Simulation summary

- Ca₂BiSb₂ in Immm: r2SCAN+rVV10 D(EF) with spin-orbit interaction 0.41 per eV per atom